Computed values

Q: What does DFT-r2SCAN give for SrPdCu2Ga in Imm2, orthorhombic?
A: The reflectance at 450 nm is 54 %, the reflectance at 550 nm is 61 %, the reflectance at 633 nm is 68 % and the reflectance at 650 nm is 68 %.

Task: estimate the DFT-HSE06 result for As incorporated on the Si sublattice complexed with a F interstitial defect in zinc-blende SiGe in F-43m, cubic (an ordered alloy) (remark: As_Si–F_i(+2) can rearrange into a lower defect; F_i(+1) can rearrange into a lower defect; F_i can rearrange into a lower defect).
Answer: E_bind (> 0 is attractive) for Fermi level at the valence band maximum -0.32 eV

Q: What does DFT-r2SCAN give for GdBN2 in R-3c, rhombohedral?
A: The separation of the two highest valence bands in the VBM spin channel is 0.01 eV.

Task: estimate the r2SCAN+rVV10 result for AgSbS3 in R-3.
Answer: zz component of the Ag electric-field-gradient tensor in its principal axis system 15.1 ×10²¹ V/m², EFG asymmetry parameter η at the Ag site 0.00, zz component of the Sb electric-field-gradient tensor in its principal axis system -0.26 ×10²¹ V/m², EFG asymmetry parameter η at the Sb site 0.00, magnitude of the Sb quadrupole coupling constant 3.45 MHz and highest ν_NQR(Sb) 1.03 MHz

Q: What does optPBE-vdW give for inverse perovskite Ca3SnO (+1.5% biaxial strain in the (110) plane)?
A: The lowest ω_opt(Γ) (< 0 if imaginary) is 99.95 cm⁻¹.

Q: What does r2SCAN+rVV10 give for C16H13Cl5CoN4 in P-1?
A: The onset of opposite-spin states below the top of the valence band is 0.93 eV and the E_CBM(opposite spin) − E_CBM is 0.01 eV.

Q: What does r2SCAN+rVV10 give for Ca3TeS2 in Immm, orthorhombic?
A: The splitting of the top two valence bands is 0.38 eV.

Task: estimate the MACE-MPA-0 (machine-learned potential) result for K2O in P4_2/mnm, tetragonal.
Answer: G_Hill 9.35 GPa, Hill-averaged Young's modulus 24.55 GPa, elastic modulus C11 24.36 GPa, elastic modulus C12 17.28 GPa, elastic modulus C13 18.64 GPa and elastic modulus C33 50.02 GPa

Q: What does PET-OMat-S (machine-learned potential) give for SrLi2Pd in Cmcm, orthorhombic?
A: The formation energy per atom is -0.34 eV per atom.

Q: What does DFT-r2SCAN give for SrTiTeO6 in P312 (at 600 K)?
A: The median mean free path of heat-carrying phonons is 12 nm, the median group velocity of heat-carrying phonons is 2.9 km/s and the κ-weighted median phonon relaxation time is 4.3 ps.

Task: estimate the r2SCAN+rVV10 result for CsCuAs in C2/m, monoclinic.
Answer: elastic stiffness C44 10.8 GPa, elastic stiffness C55 8.1 GPa, elastic stiffness C66 9.4 GPa, elastic stiffness C15 -0.9 GPa, elastic stiffness C25 2.1 GPa and elastic stiffness C35 0.1 GPa

Task: estimate the DFT-r2SCAN result for Ba3Pd in Pnma, orthorhombic.
Answer: atomisation energy per atom 2.86 eV per atom and crystallographic density Dx 4.65 g/cm3

Task: estimate the r2SCAN and r2SCAN+rVV10 result for luzonite-type InGa3As4.
Answer: ε∞ 12.0, vibrational part of the static dielectric constant 2.25, refractive index 3.47, birefringence 0.000, sub-gap reflectivity R 0.305 and αe 35.8 Å³ per formula unit

Q: What does r2SCAN + SOC give for Au2O3 in Fdd2, orthorhombic (remark: The undoped crystal's own electrons and holes change the coefficient by 10 μV/K or more up to 10¹⁸ per cm³ at 900 K, and the second set's often at heavier doping and lower temperature too. Those values hang on the gap, and on giving electrons and holes the same relaxation time. r2SCAN usually makes a gap too narrow. HSE06 gives these bands a gap of 2.47 eV)?
A: The ratio of electrical conductivity to relaxation time at 900 K without doping is 0.0060 ×10¹⁸ per Ω m s.

Task: estimate the r2SCAN+rVV10 result for amorphous Zn0.43Sn0.4Hf0.17Ox (remark: a learned potential made the glass).
Answer: mass density ρm 6.92 g/cm3

Q: What does r2SCAN+rVV10 with HSE06 band edges give for 1L-PtO2/1L-CdI2?
A: The CBO (PtO2 − CdI2) is -1.16 eV.

Task: estimate the DFT-r2SCAN result for Na2Ag2CuCl6 in C2/m, monoclinic.
Answer: me* (DOS) 7.3 m_e, conduction-band effective DOS at 300 K 5e+20 per cm³, spacing of the two lowest conduction bands in the spin channel of the CBM 2.80 eV, hole mass 2.3 m_e, m*_DOS,h 4.2 m_e and effective density of states in the valence band at 300 K 2.2e+20 per cm³

Task: estimate the DFT-r2SCAN result for CuTiO3 in P-1.
Answer: average on-site force constant of Cu 197 N/m, average on-site force constant of Ti 346 N/m and average on-site force constant of O 211 N/m

Q: What does r2SCAN, from the Fermi surface give for TaRe2Rh3 in P2/c, monoclinic?
A: The mean plasma frequency is 4.45 eV.

Task: estimate the DFT-r2SCAN result for BaGeO3 in P212121 (at 300 K).
Answer: median mean free path of heat-carrying phonons 16 nm, median group velocity of heat-carrying phonons 2.0 km/s and κ-weighted median phonon relaxation time 7.7 ps

Task: estimate the DFT-PBEsol result for a neutral vacant Pt site in Fe3PtNi4 in R-3m, rhombohedral (32-atom cell).
Answer: DOS within ~0.4 eV of EF 1.077 states/eV per atom, DOS spin polarization near EF -53.91 %, total magnetic moment per cell 43.4 μB and largest single-site spin moment (m_max) 2.703 μB

Task: estimate the DFT-r2SCAN result for Ni2PtSn in P4/mmm.
Answer: formation energy per atom -0.26 eV per atom

Q: What does DFT-r2SCAN give for Y3Au4Sn2Si2 in Immm?
A: The unscreened Drude plasma frequency ħω_p is 2.75 eV, the smallest principal Drude plasma energy ħω_p is 1.83 eV, the lowest volume plasmon energy Ep is 13.62 eV, the solar absorptance αs (opaque) is 45 %, the daylight transmittance of a 10 nm film is 22 % and the hyperbolic window width is 0.09 eV.

Task: estimate the DFT-r2SCAN result for Pd6Sb2Se in P-62m, hexagonal.
Answer: number of 4d electrons per palladium atom in filled states 9.3, DOS-weighted average of E − EF over occupied Pd 4d states -3.10 eV, number of 5s electrons per antimony atom in filled states 1.6, DOS-weighted average of E − EF over occupied Sb 5s states -10.30 eV, number of 5p electrons per antimony atom in filled states 3.2 and DOS-weighted average of E − EF over occupied Sb 5p states -4.63 eV

Q: What does DFT-r2SCAN give for ScZr5 in P-62m, hexagonal?
A: The minimum Zr–Zr interatomic distance is 3.17 Å and the shortest Sc–Zr bond length is 3.19 Å.

Q: What does r2SCAN+rVV10 with HSE06 band edges give for P21/c As2Se3(010) on R3m GeTe(11-20)?
A: The VBO (As2Se3 − GeTe) is -1.12 eV and the CBO (As2Se3 − GeTe) is 0.14 eV.

Task: estimate the DFT-r2SCAN result for Ba3RhIn3 in C2/m.
Answer: number of 5p electrons per indium atom in filled states 2.5 and DOS-weighted average of E − EF over occupied In 5p states -1.53 eV

Q: What does DFT-r2SCAN give for PdAu2Zn8 in Imm2, orthorhombic?
A: The hyperbolic window width is 0.00 eV and the mean imaginary dielectric constant ε₂ due to interband transitions at wavelengths of 800 to 2500 nm is 51.

Task: estimate the r2SCAN+rVV10 result for SnMoO2S2 in P3m1, trigonal (temperature: 300).
Answer: phonon thermal conductivity κph in the direction where it is highest, from the Boltzmann equation with r2SCAN at 300 K 68.10 W/(m K), direction-averaged phonon thermal conductivity of the isotopically pure crystal at 300 K from the Boltzmann transport equation with r2SCAN 52.10 W/(m K), τ_4ph⁻¹/τ_tot⁻¹ for heat-carrying modes (r2SCAN-BTE, T = 300 K) 4.0 %, cutoff MFP giving half of the total lattice thermal conductivity at 300 K by the BTE with the r2SCAN meta-GGA 113.6 nm, lattice contribution to the thermal conductivity along a at 300 K (Boltzmann transport, r2SCAN functional) 68.10 W/(m K) and lattice thermal cond. κ_latt ∥ b (T = 300 K, r2SCAN, Boltzmann eq.) 68.10 W/(m K)

Q: What does r2SCAN+rVV10 give for K3Na3PbI8 in R-3m?
A: The formation energy per atom is -1.41 eV per atom.

Q: What does r2SCAN+rVV10 give for KMnSb in P4/nmm, tetragonal?
A: The mh* (ab plane) is 0.51 m_e.

Q: What does DFT-r2SCAN give for RhAuSn4 in P4/mmm?
A: The shortest Rh–Sn bond length is 2.77 Å and the shortest Au–Sn bond length is 2.87 Å.